With DFT (r2SCAN), we obtain for dilute-limit Sc incorporation in Mn3FeSi4 (R3) a Sc solution energy E_sol of 0.57 eV, a scandium solution energy E_sol at saturation of 2.17 eV and a Sc impurity relaxation volume Ω_rel of 9.8 Å^3.